Compound	Space group	Method	Remark	Result
K2VB2O6	#166	r²SCAN+rVV10	-	conventional cell volume (hexagonal axes) 375.2 Å³; number of atoms in the cell 33
SnTiO4	#35	r2SCAN	-	unit cell volume (12 atoms) 135.6 Å³
Pb3Zn2S2Se3	R3m	PBEsol	-	unit cell volume (hexagonal axes, 30 atoms) 689.4 Å³
CuS2	R-3m	PET-OMAD-S (machine-learned potential)	-	conventional cell volume (hexagonal axes, 9 atoms) 150.3 Å³
AgLaBaS3	#11	HSE06	-	unit cell volume 304.9 Å³; number of formula units Z 2
Be2Zr	#194	r2SCAN	-	cell volume V (6 atoms) 81.84 Å³
Ta3WNi2	Fmm2	r2SCAN	-	unit cell volume (Z = 4) 361.5 Å³; volume per atom 15.06 Å³
CdI2-type SnSe2	-	optB88-vdW	-	unit-cell volume (Z = 1) 82.09 Å³; volume per atom 27.36 Å³
TcNa2F6	#164	r2SCAN	-	unit cell volume 115.3 Å³; number of atoms in the cell 9
Sn3TeSSe4	#8	PET-OMat-S (machine-learned potential)	doubtful: it relaxed to a cell whose proportions differ from the given one's by over 8%	conventional cell volume (Z = 2) 536.0 Å³
Ta3Ge4Si2	#5	PET-OMat-S (machine-learned potential)	-	conventional cell volume 285.6 Å³; number of formula units Z 2
In2Ga2STe5	Cm	r2SCAN	-	conventional cell volume 659.4 Å³; number of formula units Z 2
YSeCl	#59	HSE06+D3	-	conventional cell volume 175.4 Å³; number of atoms in the cell 6
ThP2S6	P42/m	r²SCAN+rVV10	-	unit cell volume 471.2 Å³; number of formula units Z 2
Cu2AgIr	#10	BLYP	-	unit cell volume 60.56 Å³; number of atoms in the cell 4
CuMgCdInSe4	Pc	r²SCAN+rVV10	-	volume of the conventional unit cell 411.0 Å³; number of atoms in the cell 16
Fe	#225	PBEsol	-	unit cell volume (4 atoms) 39.65 Å³; volume per atom 9.912 Å³
Hg2AsI	#156	PET-MAD-S 1.6 (machine-learned potential)	-	unit cell volume (Z = 1) 137.0 Å³; volume per atom 34.26 Å³
C10H12As2Cl4O2S2	P21/c	r²SCAN+rVV10	-	unit cell volume (64 atoms) 825.6 Å³
ordered CGe0.5Si2.5	#25	rev-vdW-DF2	-	unit cell volume (8 atoms) 123.2 Å³; volume per atom 15.40 Å³
rhombohedral BN	-	r²SCAN+D4	-	conventional cell volume (hexagonal axes) 53.34 Å³; number of formula units Z 3
GaP	-	PBEsol	-	volume of the conventional unit cell (Z = 4) 165.0 Å³; volume per atom 20.62 Å³
Ga3InP4	#156	GFN1-xTB (tight binding)	-	unit cell volume 185.3 Å³; number of formula units Z 1
Te2BiAsCl2	#8	PET-MAD-S 1.6+D3(BJ) (machine-learned potential)	-	unit cell volume (24 atoms) 727.4 Å³